* Pb2Sb2O7 (Ima2): r2SCAN meta-GGA cell volume (44 atoms) 620.8 Å³
* ZnO (F-43m): PW91 volume of the conventional unit cell 98.49 Å³, number of atoms in the cell 8, volume per atom 12.31 Å³
* Ag₂As₄SiZn₃ (P1): r²SCAN+rVV10 unit cell volume (Z = 8) 1647 Å³, volume per atom 20.59 Å³
* ZrMo₂B₂ (zirconium molybdenum boride) (I4/mmm): DFT (PBEsol) cell volume (Z = 2) 126.7 Å³
* CdSe₂Te₂Zn₃ (R3m): r2SCAN meta-GGA unit cell volume (hexagonal axes) 651.0 Å³, number of formula units Z 3, volume per atom 27.13 Å³
* K₂NpPuS₄ (potassium neptunium plutonium sulfide) (P2/m): r²SCAN+rVV10 unit cell volume (Z = 1) 215.2 Å³, volume per atom 26.90 Å³
* AlB₂N₄Sc (P3m1): PET-OMat-S (machine-learned potential) volume of the conventional unit cell 145.7 Å³, number of formula units Z 2
* PtAgCu₃ intermetallic (Cm): DFT-LDA unit-cell volume (10 atoms) 129.2 Å³, volume per atom 12.92 Å³
* W2Co6AlCu3 (I4mm): HSE12s (remark: doubtful: the cell isn't fully relaxed) volume of the conventional unit cell 315.1 Å³, number of formula units Z 2
* TlCuFe₂S₄ (thallium copper iron sulfide) (Fmm2): r²SCAN+rVV10 conventional cell volume (32 atoms) 809.3 Å³
* Hf2Se3 (C2/m): r2SCAN meta-GGA unit cell volume 450.0 Å³, number of atoms in the cell 20
* CaMoN₂O (P1): r2SCAN meta-GGA unit cell volume 245.8 Å³, number of formula units Z 4
* Mg₅Pt₆Al intermetallic (Immm): HSE06 hybrid DFT conventional cell volume 365.0 Å³, number of atoms in the cell 24, volume per atom 15.21 Å³
* Fe2Al (I4/mmm): HSE06 hybrid DFT (remark: doubtful: it relaxed to a cell whose proportions differ from the given one's by over 8%) unit cell volume 77.85 Å³, number of formula units Z 2
* NaAlSe₂ (sodium aluminum selenide) (P-3m1): MS2 unit-cell volume 83.41 Å³, number of formula units Z 1, volume per atom 20.85 Å³
* GaAlSb2 (R3m): DFT (PBE) unit cell volume (hexagonal axes) 361.7 Å³, number of formula units Z 3
* BrCl₃CsOV (P1): HSE06 hybrid DFT unit-cell volume 222.5 Å³, number of atoms in the cell 7, volume per atom 31.79 Å³
* CSi₃ (C2/m): PET-OMat-S (machine-learned potential) volume of the unit cell 241.8 Å³, number of formula units Z 4
* LiSrWN₃ (lithium strontium tungsten nitride) (Pna2₁): r2SCAN meta-GGA volume of the conventional unit cell (Z = 4) 385.9 Å³, volume per atom 16.08 Å³
* B32 NaTl: PBE+D4 volume of the conventional unit cell 439.4 Å³, number of formula units Z 8
* Ti₄Pd₄Au₃ intermetallic (I4/mmm): EAM (force field) (remark: doubtful: it relaxed to a cell whose proportions differ from the given one's by over 8%) cell volume V 373.5 Å³, number of atoms in the cell 22, volume per atom 16.98 Å³
* Cr₂CuN₅P₂ (Cmc2₁): r²SCAN+rVV10 volume of the unit cell (Z = 4) 404.4 Å³
* VW intermetallic (Pm-3m): r2SCAN meta-GGA volume of the conventional unit cell 28.82 Å³, number of formula units Z 1
* Br₂H₄InN (F-43m): r²SCAN+rVV10 unit cell volume (32 atoms) 500.5 Å³